[r2SCAN+rVV10 with HSE06 band edges] 3R-MoTe2 in R3m, Mo on Te's site, site 3a at 0 0 0.42 (remark: further charges may be stable): transition level ε(+/2+) measured from the VBM = 0.20 eV, transition level ε(+/2+) measured down from the CBM = 1.04 eV, transition level ε(0/+) measured from the VBM = 0.37 eV, transition level ε(0/+) measured down from the CBM = 0.88 eV, transition level ε(-/0) measured from the VBM = 0.76 eV, transition level ε(-/0) measured down from the CBM = 0.49 eV
[HSE] ZnAlAsSe in R3m, Se vacancy (remark: further charges may be stable): transition level ε(0/2+) measured from the VBM = 1.03 eV, transition level ε(0/2+) measured down from the CBM = 1.38 eV, transition level ε(2-/0) measured from the VBM = 2.01 eV, transition level ε(2-/0) measured down from the CBM = 0.40 eV
[HSE] rhombohedral Al4C3 in R-3m, interstitial H: transition level ε(-/+) measured from the VBM = 1.42 eV, transition level ε(-/+) measured down from the CBM = 0.74 eV
[r2SCAN+rVV10 with HSE06 band edges] BaHgSe₂ in Pmc2₁, K-on-Ba substitution, Wyck. 2a, frac. coords. 0 0.39 0.32: transition level ε(-/0) measured from the VBM = 0.06 eV, transition level ε(-/0) measured down from the CBM = 1.50 eV
[DD-RSH-CAM] Lu₆O₁₂W in R3̄, native Lu interstitial (remark: further charges may be stable): transition level ε(2+/3+) measured from the VBM = 3.46 eV, transition level ε(2+/3+) measured down from the CBM = 2.11 eV
[r2SCAN with HSE06 band edges] ordered BeTe₀.₅Se₀.₅ in I4̄2d, N-on-Se substitution: transition level ε(-/0) measured from the VBM = 0.10 eV, transition level ε(-/0) measured down from the CBM = 2.86 eV
[HSE] AgGaMg₂Te₄ in I4̄2m, missing Ag atom (remark: further charges may be stable): transition level ε(-/0) measured from the VBM = 0.08 eV, transition level ε(-/0) measured down from the CBM = 2.10 eV
[HSE] In7AlAs8 in F-43m, In vacancy, site 4a at 0 0 0: transition level ε(0/+) measured from the VBM = 0.69 eV, transition level ε(0/+) measured down from the CBM = 0.00 eV
[r²SCAN] ordered Hf₀.₅Zr₀.₅O₂ in Pc, defect pair of a La-on-Hf substitution and an Al-on-Hf substitution, ordered alloy structure (remark: the host may rearrange around Al_Hf–La_Hf(+1); the host may rearrange around Al_Hf–La_Hf(0)): transition level ε(0/+) measured from the VBM = -0.20 eV
[HSE] AgGeInTe₄ in I4̄, Mg-on-In substitution: transition level ε(-/0) measured from the VBM = 0.03 eV, transition level ε(-/0) measured down from the CBM = 1.32 eV
[HSE] O₄SiZr in I4₁/amd, defect pair of an Y-on-Zr substitution and a F-on-O substitution (remark: the host may rearrange around F_O–Y_Zr(-2)): transition level ε(2-/0) measured from the VBM = 5.76 eV, transition level ε(2-/0) measured down from the CBM = 0.70 eV
[DD-RSH-CAM] Ca₂O₃Sr in P3̄m1, Li-on-Sr substitution (remark: further charges may be stable): transition level ε(-/0) measured from the VBM = 1.84 eV, transition level ε(-/0) measured down from the CBM = 4.82 eV
[HSE] Al₂Sb₆Sr₅ in Pnma, C-on-Sb substitution, crystallographic site 8d, x/a = 0.17, y/b = 0.56, z/c = 0.17: transition level ε(-/0) measured from the VBM = 0.02 eV, transition level ε(-/0) measured down from the CBM = 1.27 eV
[HSE] CdGa4P4S in R3m, Mg on Ga's site, site 3a at 0 0 0.59: transition level ε(-/0) measured from the VBM = 0.06 eV, transition level ε(-/0) measured down from the CBM = 2.30 eV
[r2SCAN with HSE06 band edges] monoclinic LaO₄V, H interstitial: transition level ε(0/+) measured from the VBM = 3.81 eV, transition level ε(0/+) measured down from the CBM = 1.34 eV, transition level ε(-/0) measured from the VBM = 4.75 eV, transition level ε(-/0) measured down from the CBM = 0.40 eV
[HSE] I₆Li₂O₁₈Pt in P3, native Pt interstitial (remark: further charges may be stable): transition level ε(3+/4+) measured from the VBM = 0.72 eV, transition level ε(3+/4+) measured down from the CBM = 2.81 eV, transition level ε(2+/3+) measured from the VBM = 0.93 eV, transition level ε(2+/3+) measured down from the CBM = 2.61 eV, transition level ε(+/2+) measured from the VBM = 2.07 eV, transition level ε(+/2+) measured down from the CBM = 1.47 eV
[HSE] monoclinic AgS₂Sb in C2/c, Te-on-Sb substitution: transition level ε(-/+) measured from the VBM = 1.12 eV, transition level ε(-/+) measured down from the CBM = 1.00 eV
[HSE] Ta2Pd3Se8 in Pbam, F on Se's site, site 4h at 0.07 0.38 0.5: transition level ε(0/+) measured from the VBM = 0.66 eV, transition level ε(0/+) measured down from the CBM = 0.57 eV, transition level ε(-/0) measured from the VBM = 1.18 eV, transition level ε(-/0) measured down from the CBM = 0.06 eV
[r2SCAN with HSE06 band edges] Li4P2S6 in P-3m1, Br on S's site, site 6i at 0.23 0.77 0.24: transition level ε(0/+) measured from the VBM = 1.93 eV, transition level ε(0/+) measured down from the CBM = 1.79 eV, transition level ε(-/0) measured from the VBM = 2.34 eV, transition level ε(-/0) measured down from the CBM = 1.39 eV
[HSE] rock-salt PbSe in Fm-3m, Li on Pb's site: transition level ε(-/0) measured from the VBM = 0.00 eV, transition level ε(-/0) measured down from the CBM = 0.72 eV
[r2SCAN with HSE06 band edges] chalcopyrite CuInS₂ in I4̄2d, Mg-on-Cu substitution: transition level ε(0/+) measured from the VBM = 1.18 eV, transition level ε(0/+) measured down from the CBM = 0.01 eV
[r2SCAN with HSE06 band edges] TiAs2O7 in C2/c, interstitial As (remark: further charges may be stable): transition level ε(3+/5+) measured from the VBM = 1.41 eV, transition level ε(3+/5+) measured down from the CBM = 3.17 eV, transition level ε(+/3+) measured from the VBM = 2.87 eV, transition level ε(+/3+) measured down from the CBM = 1.71 eV
[HSE] Na₂O₇P₂Pd in C2/c, H interstitial: transition level ε(0/+) measured from the VBM = 2.38 eV, transition level ε(0/+) measured down from the CBM = 1.31 eV, transition level ε(-/0) measured from the VBM = 3.11 eV, transition level ε(-/0) measured down from the CBM = 0.58 eV
[HSE] La₂O₆PdZn in P2₁/c, Zn antisite on the La site: transition level ε(0/+) measured from the VBM = 0.04 eV, transition level ε(0/+) measured down from the CBM = 2.89 eV, transition level ε(-/0) measured from the VBM = 0.48 eV, transition level ε(-/0) measured down from the CBM = 2.46 eV
[DD-RSH-CAM] BaN₂Si in Cmce, missing N atom, site (0, 0.1, 0.42), multiplicity 8, Wyckoff letter f: transition level ε(2+/3+) measured from the VBM = 0.70 eV, transition level ε(2+/3+) measured down from the CBM = 4.09 eV, transition level ε(+/2+) measured from the VBM = 1.02 eV, transition level ε(+/2+) measured down from the CBM = 3.77 eV, transition level ε(0/+) measured from the VBM = 3.46 eV, transition level ε(0/+) measured down from the CBM = 1.34 eV
[r2SCAN with HSE06 band edges] BaCa2(CO3)2F2 in Cmcm, S on F's site: transition level ε(2+/3+) measured from the VBM = 0.30 eV, transition level ε(2+/3+) measured down from the CBM = 6.47 eV, transition level ε(+/2+) measured from the VBM = 0.90 eV, transition level ε(+/2+) measured down from the CBM = 5.88 eV, transition level ε(0/+) measured from the VBM = 2.32 eV, transition level ε(0/+) measured down from the CBM = 4.46 eV
[HSE] Cu₂S₃Si in Cmc2₁, F-on-S substitution, Wyck. 4a, frac. coords. 0 0.34 0.84 (remark: further charges may be stable): transition level ε(-/+) measured from the VBM = 0.63 eV, transition level ε(-/+) measured down from the CBM = 1.83 eV
[r2SCAN with HSE06 band edges] BaO₁₁Ti₅ in P2₁/c, missing Ba atom (remark: further charges may be stable): transition level ε(2+/3+) measured from the VBM = 1.00 eV, transition level ε(2+/3+) measured down from the CBM = 3.28 eV, transition level ε(2-/2+) measured from the VBM = 1.29 eV, transition level ε(2-/2+) measured down from the CBM = 2.99 eV
[DD-RSH-CAM] monoclinic AlNbO₄ in C2/m, Nb antisite on the Al site: transition level ε(2-/-) measured from the VBM = 5.55 eV, transition level ε(2-/-) measured down from the CBM = 0.68 eV
[r2SCAN+rVV10 with HSE06 band edges] As₄BeMgSn₂ in I4̄, Sb-on-Sn substitution, Wyckoff site 2b, x = 0, y = 0, z = 0.5: transition level ε(0/+) measured from the VBM = 1.11 eV, transition level ε(0/+) measured down from the CBM = 0.16 eV
[HSE] alpha-quartz SiO2 in P3221, Ga on Si's site next to Zr on Si's site: transition level ε(-/0) measured from the VBM = 1.66 eV, transition level ε(-/0) measured down from the CBM = 6.13 eV
[HSE] Ba3CdTa2O9 in P-3m1, Cd on Ba's site, site 1a at 0 0 0: transition level ε(0/2+) measured from the VBM = 0.95 eV, transition level ε(0/2+) measured down from the CBM = 4.14 eV, transition level ε(-/0) measured from the VBM = 3.96 eV, transition level ε(-/0) measured down from the CBM = 1.14 eV, transition level ε(2-/-) measured from the VBM = 4.00 eV, transition level ε(2-/-) measured down from the CBM = 1.09 eV